Within r²SCAN, IrAuZn in P4/nmm is found to have a hull distance of 26 meV atom⁻¹, a cohesive energy of 4.15 eV atom⁻¹, a DOS at E$_F$ of 0.61 per eV per atom, a γ$_{bare}$ of 4.32 mJ/(mol K²), a theoretical density of 16.65 g/cc and a formation energy with SOC of -0.152 eV atom⁻¹.